ZrSi3Ge4 (R3m); mBEEF (remark: doubtful); electron effective mass: 0.75 electron masses
chalcopyrite CdSiAs2; r2SCAN meta-GGA; electron effective mass: 0.08 electron masses
ZrOF2 (Pca2_1, no. 29); r2SCAN+rVV10; electron effective mass: 4.00 electron masses
layered perovskite Ta2SrK2O7, uniaxial [110] strain of -2%; r2SCAN meta-GGA; electron effective mass: 0.46 electron masses
LiAc2FeO6 (Fm-3m); r2SCAN+U; electron effective mass: 1.60 electron masses
quartz-type GaPO4; HSE06 with spin-orbit coupling where it matters, over all directions; electron effective mass: 0.51 electron masses
BeAs2 (C2/c, no. 15); DFT (PBEsol) (remark: doubtful: the gap is so narrow that the bands may be inverted); electron effective mass: 0.13 electron masses
AgMgCsS2 (Cmme, no. 67); r2SCAN+D3(BJ)-ATM+SOC; electron effective mass: 0.44 electron masses
Bi2S2Se (R3m, no. 160); v2-sregTM; electron effective mass: 0.21 electron masses
TiSi3C4 (P3m1); mBEEF; electron effective mass: 0.93 electron masses
C3H12NNaO8P2 (P-1, no. 2); r2SCAN+rVV10; electron effective mass: 1.40 electron masses
C4H10Br2CuN10 (P-1, no. 2), under 8 GPa pressure; HSE06+D3(BJ) (remark: doubtful); electron effective mass: 5.41 electron masses
C12H6N4 (P2_1/c, no. 14); r2SCAN+rVV10; electron effective mass: 6.90 electron masses
PbTl3Cl5 (P4_1, no. 76); r2SCAN+rVV10; electron effective mass: 0.88 electron masses
Li3PtSc3O8 (R-3m); r2SCAN meta-GGA; electron effective mass: 0.91 electron masses
Zn4Be3S5Se2 (R3m, no. 160), shear strain of +4.5% between the [1-100] and [0001] directions; DFT (PBEsol); electron effective mass: 0.23 electron masses